Computed values

Calculations on orthopyroxene MgGeO3 with r2SCAN yield a mean atoms-in-molecules (AIM) charge on Mg of 1.77 e, a mean atoms-in-molecules (AIM) charge on Ge of 2.47 e and a mean atoms-in-molecules (AIM) charge on O of -1.41 e.